Simulation summary

| Crystal | Space group | System | Theory | Remark | Result |
|---|---|---|---|---|---|
| Se5Si2Sr2 | #14 | - | r2SCAN+rVV10 | - | shear modulus 22.2 GPa; Young's modulus 55.7 GPa; Poisson ratio 0.25; density 4.49 g/cm³; hydrostatic bulk modulus 37.2 GPa; universal anisotropy index 0.35 |
| amorphous Si₀.₈B₀.₂O₀.₃₉₁N₁.₀₀₆ | - | - | r2SCAN+rVV10 | a learned potential made the glass | electronic dielectric constant 3.49; static dielectric constant 6.91 |
| Cu3Au-type Ir3Ta | - | at a pressure of 8 GPa | HSE06 | - | lowest optical phonon at the zone centre (negative if imaginary) 137.2 cm⁻¹ |
| IrPtTi6 | #200 | - | r2SCAN | - | field gradient Vzz (Ti) 5.42 ×10²¹ V/m²; field gradient's asymmetry (Ti) 0.21; quadrupole coupling size (Ti) 32.4 MHz; highest NQR line (Ti) 6.90 MHz |
| MgO6VY2 | #14 | - | r2SCAN+U | - | energy above hull 5 meV/atom; density 5.23 g/cm³ |
| Mg4SSe3 | #31 | - | r2SCAN+rVV10 | - | rms displacement along one axis at 0 K (Mg) 0.061 Å; rms displacement along one axis at 0 K (Se) 0.047 Å; rms displacement along one axis at 0 K (S) 0.055 Å |
| Ca3O6Pt | #148 | temp. 300 K | r2SCAN | - | frequency below which heat is carried in 100 nm grains (50%) 68 cm-1; frequency below which heat is carried in 100 nm grains (90%) 182 cm-1 |
| Zn2SbPO6 | Cmcm | - | PET-OMat-S (machine-learned potential) | - | shear modulus (Hill average) 36.25 GPa; Young's modulus (Hill average) 95.84 GPa; Poisson's ratio (Hill average) 0.322; longitudinal speed of sound in a polycrystal 5.287 km/s; transverse speed of sound in a polycrystal 2.708 km/s; elastic Debye temperature 386.6 K |
| CaGe2Mn3 | #194 | - | r2SCAN | - | volume 18.6 Å³ per atom |
| BaGe2NiPd | #119 | - | r2SCAN | - | volume 21.4 Å³ per atom |
| Au6Pd2Y | #12 | - | r2SCAN | - | states at the Fermi level per eV per atom of its element (Y 4d) 0.40; states at the Fermi level per eV per atom of its element (Pd 4d) 0.17; states at the Fermi level per eV per atom of its element (Au 5d) 0.066 |
| Mg3O6Te | #146 | - | r2SCAN | - | formation energy -2.33 eV per atom |
| LaCuAl6 | P4/mmm | - | vdW-DF-cx | doubtful: it includes the strain energy of another functional's geometry | formation energy -0.29 eV per atom |
| TaIr3(100) [Pm-3m]/Cu(100) [Fm-3m] interface, coincidence cell 2 | - | - | r2SCAN+rVV10 | - | work of separation 4.11 J/m²; shortest distance across 2.48 Å; contact potential 0.636 eV |
| Ba3In2P4 | C2/c | at 600 K | r2SCAN+rVV10 | - | lattice thermal conductivity 0.84 W/(m K); isotopically pure lattice thermal conductivity 0.84 W/(m K); lattice thermal conductivity in 100 nm grains 0.67 W/(m K); lattice thermal diffusivity 0.62 mm²/s; isochoric heat capacity 1.36 MJ/(m³ K); heat capacity weighted anharmonic linewidth percent of frequency 4.4 |
| CuF6Pt | #9 | - | r2SCAN | - | magnetisation 0.12 T |